DFT results

r²SCAN+rVV10 predicts that cubic YPt₂(100)/tetragonal Sr₂ZnN₂(001) (remark: this method failed a lab check: work of separation) has a work of separation of 1.89 J/m². r²SCAN+rVV10 predicts that Pm-3m HoMg(110) on Fm-3m Au(111), fit 2 has a work of separation of 3.21 J/m², a shortest distance across of 2.66 Å and a contact potential of -1.44 eV. r²SCAN+rVV10 gives hexagonal TaB₂(0001)/hexagonal Hf₅Ge₃(0001) a work of separation of 4.37 J/m², a shortest distance across of 2.69 Å and a contact potential of 0.74 eV. r²SCAN+rVV10 gives hexagonal Pt₂Si₃(101̄0)/tetragonal Pb₂ZrTiO₆(110) [perovskite (100)] (remark: this method failed a lab check: work of separation) a work of separation of 1.27 J/m².